GaAl₂As₃ [Imm2] by PBEsol => cell volume 274.4 Å³, number of atoms in the cell 12
MoAsBr [R3m] by PET-MAD-S 1.6+D3(BJ) (machine-learned potential) => cell volume (hexagonal axes) 184.8 Å³, number of atoms in the cell 9, volume per atom 20.53 Å³
ZrVSi₂ [Pmn2₁] by PET-OMat-S (machine-learned potential) => cell volume 123.6 Å³, number of atoms in the cell 8
Ba2ScNaO4 [P4/mmm] by PBEsol => cell volume 147.1 Å³, number of formula units Z 1
Ag₂CdZrS₄ [I4̄2m] by vdW-DF-C09 => cell volume (16 atoms) 380.8 Å³, volume per atom 23.80 Å³
CaLaAg₂Pb₂ [P3̄m1] by MACE-MPA-0 (machine-learned potential) => cell volume (Z = 1) 162.3 Å³, volume per atom 27.06 Å³
Li3AuRe4O8F16 [Pmm2] by r²SCAN+rVV10 => cell volume 420.8 Å³, number of formula units Z 1
RbCuAg₂TeSe [Cm] by PBEsol => cell volume (Z = 2) 369.9 Å³
In₃Ga₃B₂N₈ [P3m1] by PBE => cell volume (16 atoms) 190.2 Å³, volume per atom 11.89 Å³
CdSc₂O₄ [P4̄2m] by TM => cell volume 116.1 Å³, number of atoms in the cell 7
O3-NaCoO₂ by PBEsol => cell volume (hexagonal axes) 111.3 Å³, number of atoms in the cell 12
LuBi₂O₄Cl [P4/mmm] by HSE06 => cell volume (Z = 1) 131.5 Å³
CsTaN₂O₈ [C2/m] by r2SCAN => cell volume (Z = 2) 338.6 Å³, volume per atom 14.11 Å³
BaAu₃Ga [I4mm] by MACE-MPA-0 (machine-learned potential) => cell volume 244.4 Å³, number of formula units Z 2
Sr₃MoN₄ [C2/c] by r2SCAN => cell volume 1804 Å³, number of formula units Z 12
TiGe₃ [I4/mmm] by PET-OMat-S (machine-learned potential) => cell volume 137.4 Å³, number of formula units Z 2
Pt₂Au [I4/mmm] by PBEsol => cell volume (6 atoms) 93.96 Å³
Li₂AgCl₃ [Immm] by PBEsol => cell volume 215.4 Å³, number of atoms in the cell 12, volume per atom 17.95 Å³
ScOF [Pca21] by r2SCAN => cell volume 134.4 Å³, number of formula units Z 4
MgAl₂SiN₄ [Pmn2₁] by r²SCAN+rVV10 => cell volume (Z = 2) 167.4 Å³
Li₄MgCr₃O₈ [R3̄m] by PBE+U => cell volume (hexagonal axes, 48 atoms) 435.4 Å³
cubic ReO₃ by r2SCAN => cell volume (Z = 1) 53.37 Å³, volume per atom 13.34 Å³
Li₂CdSiSe₄ [Pmn2₁] by r2SCAN => cell volume (Z = 2) 384.8 Å³
PdSn₆ [P4/mmm] by r2SCAN => cell volume (7 atoms) 177.8 Å³
SrPdRuGe2 [F222] by SevenNet-l3i5 (machine-learned potential) => cell volume 399.2 Å³, number of formula units Z 4
Sc₅Si₂Te [I4/mcm] by r2SCAN => cell volume 661.4 Å³, number of atoms in the cell 32
CsRb₂Au₃As₂ [C2/m] by AM05 => cell volume 492.1 Å³, number of formula units Z 2, volume per atom 30.76 Å³
In₃Se₄ [Fd3̄m] by r2SCAN => cell volume (Z = 8) 1551 Å³
MgGeSbAsO8 [Cm] by MACE-MPA-0 (machine-learned potential) => cell volume (24 atoms) 299.0 Å³
KTaF6 [Fm-3m] by PBEsol => cell volume 755.9 Å³, number of atoms in the cell 32
AgPt₃Au₄Al₈ [P1] by PBEsol (remark: doubtful: it relaxed to a cell whose proportions differ from the given one's by over 8%) => cell volume 262.5 Å³, number of atoms in the cell 16, volume per atom 16.41 Å³
Ti2AlB6 [P6/mmm] by PBE => cell volume 77.22 Å³, number of atoms in the cell 9